| formula | symmetry | method | result |
|---|---|---|---|
| BaSrZr2O6 | Fm-3m | DFT-PBEsol | unit-cell volume 577.2 Å³; number of atoms in the cell 40 |
| KNaS | P4/nmm, tetragonal | DFT-r2SCAN | unit cell volume (Z = 2) 154.6 Å³; volume per atom 25.77 Å³ |
| BeHgCdSe3 | Imm2 | DFT-r2SCAN | unit-cell volume 296.1 Å³; number of formula units Z 2 |
| Pb2Se3 | R-3m, rhombohedral | r2SCAN+rVV10 | unit cell volume (hexagonal axes, 15 atoms) 410.2 Å³ |
| half-Heusler LuPdBi | - | rev-vdW-DF2 | cell volume (12 atoms) 294.0 Å³; volume per atom 24.50 Å³ |
| CsTh2Te3 | P63/mmc, hexagonal | DFT-r2SCAN | volume of the conventional unit cell 466.4 Å³; number of formula units Z 2; volume per atom 38.87 Å³ |
| Sr2GeO4 | Fddd, orthorhombic | DFT-HSE06 | unit cell volume (Z = 8) 899.7 Å³ |
| GaBNAs | P-6m2, hexagonal | r2SCAN+D3(BJ) | cell volume V 64.24 Å³; number of formula units Z 1 |